DFT results

r2SCAN run on Fe-In-Sn-Pb compound Fe6In2SnPb3 in Imm2 (remark: not the ground state) finished: volume of the conventional unit cell = 468.7 Å³, number of atoms in the cell = 24
PET-OMat-S (machine-learned potential) run on rhenium technetium oxide (ReTcO6) in P4/mmm finished: volume of the conventional unit cell (Z = 1) = 107.2 Å³
BEEF-vdW run on LaYTl2Te4 in P2/m finished: volume of the conventional unit cell (8 atoms) = 304.1 Å³
r2SCAN+rVV10 run on TiOF2 in Cc finished: volume of the conventional unit cell (Z = 4) = 197.3 Å³
PBEsol run on In5N4P in R3m finished: volume of the conventional unit cell (hexagonal axes, Z = 3) = 515.1 Å³
PBEsol run on Au-Cu compound Au2Cu in I4/mcm finished: volume of the conventional unit cell (Z = 4) = 184.8 Å³, volume per atom = 15.40 Å³
HSE06 run on rubidium zinc arsenide (RbZnAs) in P63/mmc finished: volume of the conventional unit cell = 173.5 Å³, number of formula units Z = 2, volume per atom = 28.92 Å³
r2SCAN-L run on CdIn4P4Se in R3m finished: volume of the conventional unit cell (hexagonal axes) = 795.5 Å³, number of atoms in the cell = 30
r2SCAN run on Ag-Au-Zn compound AgAuZn in Cm finished: volume of the conventional unit cell (12 atoms) = 195.0 Å³, volume per atom = 16.25 Å³
r2SCAN+rVV10 run on double perovskite Cs2CuSbBr6 finished: volume of the conventional unit cell (Z = 4) = 1278 Å³
LAK run on indium gallium aluminum phosphide (In2GaAlP4) in Pm finished: volume of the conventional unit cell = 189.9 Å³, number of formula units Z = 1
MS-B86bl run on tantalum platinum silicide (TaPtSi) in F-43m finished: volume of the conventional unit cell (12 atoms) = 211.0 Å³, volume per atom = 17.59 Å³
r2SCAN+rVV10 run on W2S5 in P3m1 finished: volume of the conventional unit cell (14 atoms) = 261.4 Å³, volume per atom = 18.67 Å³
PET-OMat-S (machine-learned potential) run on L12 Pt3Ge finished: volume of the conventional unit cell = 62.38 Å³, number of atoms in the cell = 4, volume per atom = 15.59 Å³
r2SCAN+rVV10 run on Hg2CdTe2S in Cmc21 finished: volume of the conventional unit cell = 749.8 Å³, number of atoms in the cell = 24
PBEsol run on Ag-In compound AgIn8 in I4/mmm finished: volume of the conventional unit cell (Z = 2) = 435.6 Å³
r2SCAN run on 3R-silver indium oxide finished: volume of the conventional unit cell (hexagonal axes, 12 atoms) = 177.0 Å³
r2SCAN run on V4Mo3 in I4/mmm finished: volume of the conventional unit cell (Z = 2) = 199.2 Å³
r2SCAN+D3(BJ) run on tribarium silicate in I4/mcm finished: volume of the conventional unit cell = 593.1 Å³, number of formula units Z = 4
r2SCAN+rVV10 run on barium gold bismuth oxide (Ba7AuBi2O2) in I4/mmm finished: volume of the conventional unit cell (Z = 2) = 819.4 Å³
r2SCAN run on hafnium mercury carbide (Hf6Hg4C5) in R-3m finished: volume of the conventional unit cell (hexagonal axes, 90 atoms) = 1431 Å³
r2SCAN+rVV10 run on Zr2Co2SnTe in I-42d finished: volume of the conventional unit cell (Z = 4) = 443.8 Å³, volume per atom = 18.49 Å³
PBEsol run on Re-Al-Sn compound ReAlSn in P4/nmm finished: volume of the conventional unit cell (Z = 2) = 98.87 Å³
PBEsol run on La2SO6 in C2/c finished: volume of the conventional unit cell (36 atoms) = 483.6 Å³
SevenNet-0 (machine-learned potential) run on GeTiO3 in R-3 finished: volume of the conventional unit cell (hexagonal axes, Z = 6) = 449.3 Å³
LDA run on Zn2HgS2Se in Cm finished: volume of the conventional unit cell (Z = 2) = 256.0 Å³
MACE-MPA-0 (machine-learned potential) run on YSi2NbO8 in I-4m2 finished: volume of the conventional unit cell = 276.9 Å³, number of formula units Z = 2
r2SCAN+rVV10 run on cesium copper gold sulfide (CsCuAu2S2) in C2/m finished: volume of the conventional unit cell (24 atoms) = 547.0 Å³
PET-MAD-S 1.6 (machine-learned potential) run on Ba-Sr-Au-Sn compound BaSrAu2Sn2 in Imm2 finished: volume of the conventional unit cell = 726.2 Å³, number of formula units Z = 4
r2SCAN run on Ti-Au-Zn compound TiAu5Zn4 in Pmmm finished: volume of the conventional unit cell = 317.8 Å³, number of atoms in the cell = 20
r2SCAN run on MoRh3Al2 in P4/mmm finished: volume of the conventional unit cell = 81.73 Å³, number of formula units Z = 1
r2SCAN run on Ti-Ir-Zn-Sn compound Ti2Ir2ZnSn2 in I-42d finished: volume of the conventional unit cell (Z = 4) = 486.4 Å³